According to r²SCAN+rVV10, PtIrBr₇ (#2) has a unit cell volume (Z = 2) of 486.4 Å³.

At the r²SCANh level, LuBiO₃ (#36) shows a unit cell volume of 293.4 Å³ and a number of formula units Z of 4.

According to LDA, body-centered cubic Co has a unit cell volume (2 atoms) of 20.35 Å³ and a volume per atom of 10.17 Å³.

At the rev-vdW-DF2 level, MgCd₂Sn₃O₆ (#99) shows a unit cell volume (Z = 1) of 206.4 Å³ and a volume per atom of 17.20 Å³.

According to GGA-PBE, SiCO₄ (#5) has a unit cell volume (24 atoms) of 263.8 Å³ and a volume per atom of 10.99 Å³.

According to r²SCAN+rVV10, In6HfS8 (Fm-3m) has a unit cell volume of 1369 Å³, a number of formula units Z of 4 and a volume per atom of 22.82 Å³.

According to HSE06+D3(BJ), alpha-AuO₂F₆ has a unit cell volume (9 atoms) of 124.9 Å³.

According to r²SCAN+rVV10, MgCl₂ (#229) has a unit cell volume of 1049 Å³ and a number of formula units Z of 12.

According to SevenNet-l3i5 (machine-learned potential), TiZnGa₂ (#123) has a unit cell volume of 61.48 Å³, a number of formula units Z of 1 and a volume per atom of 15.37 Å³.

At the GGA-PBEsol level, Li₂PdF₃Br (#38) shows a unit cell volume (14 atoms) of 195.8 Å³.

According to HSE, ordered GaP₀.₇₅Sb₀.₂₅ (#8) has a unit cell volume of 357.1 Å³, a number of atoms in the cell of 16 and a volume per atom of 22.32 Å³.

At the r²SCANh level, ZnAl2S4 (R-3m) shows a unit cell volume (hexagonal axes) of 431.3 Å³ and a number of formula units Z of 3.

According to r²SCAN, LaOs₂Si₂ (#139) has a unit cell volume (10 atoms) of 179.6 Å³ and a volume per atom of 17.96 Å³.

At the GGA-PBE level, LuY₂O₄Cl (#123) shows a unit cell volume of 133.6 Å³, a number of formula units Z of 1 and a volume per atom of 16.70 Å³.

According to rSCAN, GaP (R-3m) has a unit cell volume (hexagonal axes) of 247.4 Å³, a number of atoms in the cell of 12 and a volume per atom of 20.62 Å³.

According to HSEsol, ScTaN (#129) has a unit cell volume (Z = 6) of 242.6 Å³ and a volume per atom of 13.48 Å³.

At the HSE level, NaSc7V7O28(ClO4) (Fmm2) shows a unit cell volume of 2275 Å³, a number of atoms in the cell of 192 and a volume per atom of 11.85 Å³.

According to r²SCAN, TiNi₄Au (#216) has a unit cell volume (24 atoms) of 293.6 Å³.

According to r²SCAN, NaSrPaZrO₆ (#146) has a unit cell volume (hexagonal axes) of 459.3 Å³ and a number of formula units Z of 3.

According to r²SCAN+rVV10, C₁₆H₁₀AgF₆N₄O₂Sb (#2) has a unit cell volume of 936.8 Å³, a number of formula units Z of 2 and a volume per atom of 11.71 Å³.

According to HSE, Ag₈Ga (#139) has a unit cell volume (18 atoms) of 315.6 Å³.

At the GGA-PBEsol level, BaRh₂Sn₂ (#139) shows a unit cell volume (Z = 2) of 233.7 Å³ and a volume per atom of 23.37 Å³.

At the r²SCAN level, ScRh6Ga5 (Cmmm) shows a unit cell volume (Z = 2) of 334.3 Å³.

At the GGA-PBEsol level, full-Heusler TaFe₂Al (#225) shows a unit cell volume (Z = 4) of 199.7 Å³.